First-principles data

Mg2Cu6C (Fm-3m) | HSE12 | conventional cell volume (Z = 4): 457.6 Å³
Pb2SnSSe2 (I4mm) | PET-OMat-S (machine-learned potential) | unit cell volume: 342.5 Å³ | number of atoms in the cell: 12
Mn3 N1 Ni1 (P4/mmm, No. 123) | r²SCAN | unit cell volume: 59.40 Å³ | number of formula units Z: 1 | volume per atom: 11.88 Å³
Al8 Fe4 Sc1 (I4/mmm, No. 139) | PBE | cell volume V: 369.2 Å³ | number of atoms in the cell: 26
Ge2 S2 Sb2 Te3 (Cm, No. 8) | PBEsol | unit cell volume (18 atoms): 492.8 Å³ | volume per atom: 27.38 Å³
Al1 Co1 Hf3 In1 Zr3 (P6̄, No. 174) | MACE-MPA-0 (machine-learned potential) | volume of the conventional unit cell: 183.5 Å³ | number of formula units Z: 1
Ag2 As1 Sb1 Se2 (Pmn2₁, No. 31) | r²SCAN | unit cell volume (Z = 2): 330.2 Å³ | volume per atom: 27.52 Å³
K1 Li1 S1 (P4/nmm, No. 129) | r²SCAN | unit cell volume: 129.1 Å³ | number of formula units Z: 2
Ir1 O4 Ti1 (Cmmm, No. 65) | r²SCAN | unit cell volume (12 atoms): 127.2 Å³
Ba2 Br1 In1 O3 (P4/nmm, No. 129) | r²SCAN | cell volume V (14 atoms): 283.4 Å³
CsCl-type SiRu (Pm3̄m, No. 221) | AM05 | volume of the conventional unit cell: 24.66 Å³ | number of atoms in the cell: 2
Mn5 Ni1 (P6̄2m, No. 189) | OFR2 | cell volume: 61.63 Å³ | number of atoms in the cell: 6